Q: What does r²SCAN give for La3Co3Al (Cmcm)?
A: The minimum Co–Co interatomic distance is 2.34 Å, the nearest-neighbour bond length d(Co–Al) is 2.52 Å and the nearest-neighbour bond length d(La–Co) is 2.85 Å.

Q: What does r²SCAN give for orthorhombic Ca₂MgZn₂ (Cmmm)?
A: The minimum Zn–Zn interatomic distance is 2.59 Å, the nearest-neighbour bond length d(Mg–Zn) is 2.97 Å and the nearest-neighbour bond length d(Ca–Zn) is 3.12 Å.